crystal; space group; case; method; remark; result; experiment
Co1 Ga5 Hf1; P4/mmm; -; HISS; -; density of states within about 0.2 eV of the Fermi energy 0.280 states/eV per atom; -
Ca2 La7; P-31m; -; r2SCAN meta-GGA; -; density of states at the Fermi level 0.97 per eV per atom; -
(101)-oriented orthorhombic MnP surface; Pnma; P termination above P and 2 Mn; r2SCAN meta-GGA; -; outward relaxation of surface P atoms relative to the slab center 0.04 Å; -
As1 Mg1 Te1; Pmn2_1; -; GGA-PBEsol; -; lowest ω_opt(Γ) (< 0 if imaginary) 38.35 1/cm; -
Ru1 Ta6 W3; P2_1/m; -; r2SCAN meta-GGA; -; "shortest Ta–Ru bond length 2.73 Å; shortest Ta–W bond length 2.75 Å; closest Ta–Ta contact distance 2.81 Å"; -
YAg4Au; F-43m; -; r2SCAN meta-GGA; -; "Bader volume averaged over Y sites 15.9 Å³; Bader volume averaged over Ag sites 18.4 Å³; Bader volume averaged over Au sites 25.6 Å³"; -
Cu3 Ni1; Pm-3m; in the NiPt3 lattice; MACE-MPA-0 (machine-learned potential); -; lowest ω_opt(Γ) (< 0 if imaginary) 100.5 1/cm; -
VWP2; P-3m1; -; r2SCAN meta-GGA; -; "Bader volume averaged over V sites 9.3 Å³; Bader volume averaged over W sites 13.6 Å³; Bader volume averaged over P sites 16.1 Å³"; -
Zn3In2Se6; R3; Zn vacancy; r2SCAN+rVV10 with HSE06 band edges; -; "ZPL (e⁻ capture at q = 0) 1.06 eV; relaxation energy for electron capture in charge state 0 0.95 eV; average vibrational quantum for electron capture by a centre of charge 0 18 meV; Huang–Rhys factor S (lower bound, electron capture, q = 0) 53.5; classical ΔEb for nonradiative electron capture at charge 0 0.00 eV"; -
TiSi2-type RuAl2; -; Mo-on-Ru substitution (Mo_{Ru}), 1 out of 8; GGA-PBEsol; -; theoretical HOMO-LUMO gap 0.000 eV; -
Ge1 S2 Tl1; Pnma; Br-on-S substitution (Br_{S}), multiplicity 4, Wyckoff letter c, fractional position 0.01, 0.25, 0.92; r2SCAN+rVV10 with HSE06 band edges; -; "trap level Et − Ev (+1/−1) 1.24 eV; trap depth Ec − Et (+1/−1) 0.87 eV"; -
Co8 Sn1; I4/mmm; -; GGA-PBEsol; -; "current-weighted electron mean free path at 300 K 27 nm; current spin polarization (majority spin positive) 94 %"; -
BaLu2Se4; Pnma; start: r²SCAN; G₀W₀@r2SCAN; -; "min. Eg^dir (G0W0, r2SCAN start) 2.66 eV; r2SCAN-based G0W0 direct–fundamental gap difference 0.00 eV"; -
C3 Hf4; R-3m; without spin polarization; r2SCAN meta-GGA; -; "shear modulus of elasticity 94.6 GPa; Young's modulus 243 GPa"; -
LaRuAl3; P63/mmc; -; r2SCAN meta-GGA; -; K0 92 GPa; -
Co1 La8 Rh2 Ru1; P2/m; -; r2SCAN meta-GGA; -; bulk resistivity times mean free path along the axis where the product is largest 34.5 ×10⁻¹⁶ Ω m²; -
As1 Ba1 Mg2 P1; P3m1; -; DFT-LDA; -; formation energy -0.97 eV atom⁻¹; -
Al1 Cu1 Te2; Pm; -; r2SCAN+rVV10; -; "hull distance 55 meV atom⁻¹; atomization energy per atom 3.56 eV atom⁻¹; density 5.45 g/cc; DFT+SOC formation energy -0.332 eV atom⁻¹"; Al1 Cu1 Te2 (chalcopyrite, I-42d): density = 5.5 g/cm³
Pu1 S2 Tl1; P6_3/mmc; -; r2SCAN+rVV10; -; energy separation to the next valence band of the same spin 0.51 eV; -
Pt2 Sr2 Zn1; C2/c; -; r2SCAN meta-GGA; -; "Im ε_inter at ħω = 3 eV 8.9; Im ε_inter at ħω = 5 eV 5.6"; -
C15b Laves phase MgCu4Sn; -; mobile holes (h⁺); r2SCAN+SOC; The undoped crystal's own electrons and holes change the coefficient by 10 μV/K or more up to 10²¹ per cm³ at 300 K, up to 10²¹ at 600 K and up to 10²¹ at 900 K, and the second set's often at heavier doping and lower temperature too. Those values hang on the overlap, and on giving electrons and holes the same relaxation time. r2SCAN can close a real gap. HSE06 gives these bands no gap; "Seebeck coefficient α for a doping density of 1e+18/cm³ at 300 K 6 μV/K; Seebeck coefficient α for a doping density of 1e+19/cm³ at 300 K 6 μV/K; Seebeck coefficient α for a doping density of 1e+20/cm³ at 300 K 6 μV/K; Seebeck coefficient α for a doping density of 1e+21/cm³ at 300 K 8 μV/K"; -
Ba2 Bi1 Ca1 O5; Cmc2_1; -; r2SCAN meta-GGA; -; "⟨q_Bader⟩(Ba) 1.53 e; ⟨q_Bader⟩(Ca) 1.56 e; ⟨q_Bader⟩(Bi) 2.05 e; ⟨q_Bader⟩(O) -1.33 e"; -
MnGaAlSe4; I-4; at 300 K; r2SCAN+rVV10; -; "50% thermal conductivity accumulation frequency 38 1/cm; 90% thermal conductivity accumulation frequency 84 1/cm"; -
Ag1 Au5; Cm; -; r2SCAN meta-GGA; -; "unscreened Drude plasma energy 8.31 eV; minimum unscreened ħω_p over polarizations 7.91 eV; lowest plasmon excitation energy 21.92 eV; plasmonic figure of merit −ε′/ε″ at 633 nm 3.8; percentage of solar radiation absorbed by an opaque slab 20 %; visible light transmission (VLT) through a 10 nm film 54 %"; -
Cd5S2Se3; R3m; +1% biaxial strain in the (0001) plane, other dimensions held; HSE06 hybrid DFT; -; "average nearest-neighbor distance ⟨dNN⟩ 2.614 Å; shortest Cd–X distance (X in the first shell) 2.561 Å; maximum distance from Cd to its first-shell neighbors 2.674 Å"; -
K1 Nb1 O3; Pm-3m; -; RPBE; -; theoretical band gap 1.51 eV; -
Al1 Ga1 O4 Zn1; Imma; -; HSE06 hybrid DFT; -; "theoretical minimum direct band gap 5.18 eV; bandgap calculated with spin–orbit coupling (SOC) 5.10 eV"; -
LuAg3Cl6; R-3; -; r2SCAN+rVV10; -; "hull distance 18 meV atom⁻¹; atomization energy per atom 3.63 eV atom⁻¹; density 4.91 g/cc"; -
Rh3Pt8Cu2; P-1; -; r2SCAN meta-GGA; -; V/N 14.4 Å³/atom; -
Ge5SbTe4; I4/mmm; -; r2SCAN+rVV10; -; density 6.47 g/cc; -
Cd1 Mg1 Se2; R3m; Dy-on-Cd substitution (Dy_{Cd}), in the growth environment that most promotes this defect; r2SCAN+rVV10 with HSE06 band edges; -; "formation energy in the +1 charge state with the Fermi level at the valence band maximum -0.49 eV; formation energy in the 0 charge state with the Fermi level at the valence band maximum 1.78 eV; formation energy in the -1 charge state with the Fermi level at the valence band maximum 4.83 eV"; -
YIrP2; I-4m2; on the lattice of YNiP2; GGA-PBEsol; -; lowest ω_opt(Γ) (< 0 if imaginary) 135.2 1/cm; -